Computed values

Formula; Symmetry; Functional; Phonon energy below which half of the resistivity at 77 K lies [meV]
Re3N; P-6m2; r2SCAN; 19
D03 TaW3; -; r2SCAN; 20
ordered Zr0.5Ti0.5N; R-3m; r2SCAN; 21
HfCuGe2; P4/nmm; PBEsol + SOC; 15
MoSi2-type Ti2Zn; -; r2SCAN; 13
Sc8N5; R-3m; r2SCAN; 27
rock-salt SnAs; Fm-3m; PBEsol + SOC; 15
CaAuIn2; Cmcm; r2SCAN; 8.6
Zr6Bi2P; P-62m; r2SCAN; 13
YNi3Ga2; P6/mmm; r2SCAN; 13
Ca2In; Pnma; r2SCAN; 7.0
ZrTi2N; Cmmm; r2SCAN; 21
SrNbO3; Pnma; r2SCAN; 14
DyPtGa; Pnma; r2SCAN; 9.2
Sc2GeSe; R-3m; r2SCAN; 21
ZrTe3 (zirconium tritelluride); P2_1/m; PBEsol + SOC; 10